Crystal  Symmetry  Method  Remark  Pugh's ductility index (B/G)  Longitudinal sound velocity [km/s]  v<sub>t</sub> [km/s]  Average acoustic velocity [km/s]  Debye temperature θ<sub>D</sub> [K]  Minimal lattice thermal conductivity (k<sub>min</sub>) [W m-1 K-1]
Ba<sub>3</sub>In<sub>2</sub>O<sub>5</sub>Te  P4/mmm  DFT (r2SCAN)  -  1.91  4.49  2.49  2.77  305  0.72
ordered Ba<sub>0.5</sub>Ca<sub>0.5</sub>Pd<sub>2</sub>  F-43m  DFT (r2SCAN)  metallic, and in good metals electrons carry most of the heat  3.08  3.95  1.88  2.11  231  0.58
La2AgGa4Al3  P-4m2  DFT (r2SCAN)  metallic, and in good metals electrons carry most of the heat  1.85  4.72  2.64  2.94  320  0.74
VMn<sub>4</sub>Al<sub>3</sub>  P4/mmm  DFT (r2SCAN)  metallic, and in good metals electrons carry most of the heat  1.42  5.89  3.55  3.92  484  1.2
YHSe  P-6m2  DFT (r2SCAN)  -  1.30  5.61  3.46  3.81  444  1.1
piemontite (Ca<sub>2</sub>MnAl<sub>2</sub>Si<sub>3</sub>O<sub>12</sub>(OH))  -  r²SCAN+U  -  2.12  7.74  4.16  4.65  633  1.9
SrCa<sub>2</sub>Ag<sub>4</sub>  Immm  DFT (r2SCAN)  metallic, and in good metals electrons carry most of the heat  2.39  3.44  1.78  1.99  198  0.43
Hf<sub>2</sub>Co<sub>12</sub>P<sub>7</sub>  P-6  DFT (r2SCAN)  metallic, and in good metals electrons carry most of the heat  1.97  6.66  3.66  4.08  541  1.5
Fe3Ni3Pt2  Pmmm  DFT (r2SCAN)  metallic, and in good metals electrons carry most of the heat  2.15  5.26  2.82  3.15  404  1.1
SnWO4  P213  DFT (r2SCAN)  -  1.12  2.63  1.68  1.85  216  0.51
LiHoP<sub>4</sub>O<sub>12</sub>  C2/c  DFT (r2SCAN)  -  1.58  5.54  3.24  3.60  465  1.3
Hf<sub>2</sub>TaPd  P4/mmm  DFT (r2SCAN)  metallic, and in good metals electrons carry most of the heat  3.35  3.91  1.81  2.03  227  0.59